We ran HSE06 on the (O_N + O_N) complex in AlN and found that its magnetic moment (q = +2) is 0 Bohr magnetons, its magnetic moment (q = 0) is 0 Bohr magnetons and its magnetic moment (q = -2) is 0 Bohr magnetons.
When a vacancy of As next to a vacancy of B in cubic BAs (space group F-43m) is calculated with HSE06 (remark: v_As–v_B(-1) can rearrange into a lower defect; v_As–v_B can rearrange into a lower defect), the magnetic moment (q = -1) is 1 Bohr magnetons.
We ran HSE06 on the (Al_Hf + Ta_Hf) complex in ferroelectric orthorhombic HfO2 (remark: some electrons of Al_Hf–Ta_Hf(-6) may be the host's own; Al_Hf–Ta_Hf(-6) may not be converged) and found that its magnetic moment (q = -6) is 0 Bohr magnetons.
When the (S_As + Se_As) complex in GaAs is calculated with HSE06 (remark: the host may rearrange around S_As–Se_As(0)), the magnetic moment (q = 0) is 0 Bohr magnetons.
We ran HSE06 on the (O_N + Sn_Ga) complex in GaN and found that its magnetic moment (q = +2) is 0 Bohr magnetons and its magnetic moment (q = 0) is 0 Bohr magnetons.
We ran HSE06 on the (Al_C + Si_C) complex in diamond (C) and found that its magnetic moment (q = +1) is 0 Bohr magnetons, its magnetic moment (q = 0) is 1 Bohr magnetons, its magnetic moment (q = -1) is 0 Bohr magnetons and its magnetic moment (q = -3) is 0 Bohr magnetons.
We ran HSE06 on the (Al_Ga + Mg_Zn) complex in ZnGaInO4 (space group P2/m) (chemically ordered alloy) and found that its magnetic moment (q = 0) is 0 Bohr magnetons.
When F_O in wurtzite BeO is calculated with HSE06, the magnetic moment (q = +1) is 0 Bohr magnetons and the magnetic moment (q = -1) is 0 Bohr magnetons.
We ran HSE06 on the (F_O + v_Si) complex in zircon-type HfSiO4 (remark: the host may rearrange around F_O–v_Si(0); F_O–v_Si can rearrange into a lower defect) and found that its magnetic moment (q = 0) is 1 Bohr magnetons.
When the (Sr_Hf + Y_Zr) complex in ZrHfO4 (space group Pc) (chemically ordered alloy) is calculated with HSE06 (remark: the host may rearrange around Sr_Hf–Y_Zr(0)), the magnetic moment (q = 0) is 1 Bohr magnetons.
When the (C_Al + H_i) complex in alpha-Al2O3 is calculated with HSE06 (remark: the host may rearrange around C_Al–H_i(-3)), the magnetic moment (q = -3) is 1 Bohr magnetons.
When the (Al_Ti + Mg_Ti) complex in anatase TiO2 (space group I41/amd) is calculated with HSE06, the magnetic moment (q = -3) is 0 Bohr magnetons.
We ran HSE06 on the (O_N + H_i) complex in beta-Si3N4 (space group P63/m) and found that its magnetic moment (q = +2) is 0 Bohr magnetons and its magnetic moment (q = -2) is 0 Bohr magnetons.
We ran HSE06 on the (Al_Ge + Li_i) complex in Ge and found that its magnetic moment (q = 0) is 0 Bohr magnetons.
We ran HSE06 on Mg_Ga in beta-Ga2O3 (space group C2/m) and found that its magnetic moment (q = +1) is 2 Bohr magnetons, its magnetic moment (q = 0) is 1 Bohr magnetons and its magnetic moment (q = -1) is 0 Bohr magnetons.
When the (N_O + Sc_Zr) complex in m-ZrO2 is calculated with HSE06, the magnetic moment (q = +1) is 1 Bohr magnetons and the magnetic moment (q = -2) is 0 Bohr magnetons.
We ran HSE06 on the (Zn_Si + Si_i) complex in Si (remark: Zn_Si–Si_i(0) has rearranged away from the named sites) and found that its magnetic moment (q = 0) is 0 Bohr magnetons.
When the (C_B + S_N) complex in BN (space group F-43m) is calculated with HSE06 (remark: C_B–S_N(0) can rearrange into a lower defect; C_B–S_N can rearrange into a lower defect), the magnetic moment (q = 0) is 0 Bohr magnetons.
We ran HSE06 on C on Si's site next to N on C's site in 4H-SiC (space group P63mc) and found that its magnetic moment (q = +1) is 0 Bohr magnetons, its magnetic moment (q = 0) is 1 Bohr magnetons and its magnetic moment (q = -1) is 0 Bohr magnetons.
We ran HSE06 on Si on Al's site next to a vacancy of La in rhombohedral LaAlO3 (space group R-3c) and found that its magnetic moment (q = -1) is 1 Bohr magnetons and its magnetic moment (q = -2) is 0 Bohr magnetons.
We ran HSE06 on K on Sn's site next to interstitial H in alpha-SnO (space group P4/nmm) and found that its magnetic moment (q = 0) is 0 Bohr magnetons.
When the (C_O + Sn_In) complex in bixbyite In2O3 is calculated with HSE06 (remark: C_O–Sn_In(+7) has rearranged away from the named sites; C_O–Sn_In(+7) may not be converged), the magnetic moment (q = +7) is 0 Bohr magnetons.
We ran HSE06 on O on F's site next to a vacancy of Ca in CaF2 (space group Fm-3m) (remark: O_F–v_Ca(+1) can rearrange into a lower defect; the host may rearrange around O_F–v_Ca(+1); O_F–v_Ca can rearrange into a lower defect) and found that its magnetic moment (q = +1) is 0 Bohr magnetons.
We ran HSE06 on the (C_O + F_O) complex in α-quartz SiO2 (space group P3221) (remark: C_O–F_O(+1) has rearranged away from the named sites) and found that its magnetic moment (q = +1) is 0 Bohr magnetons.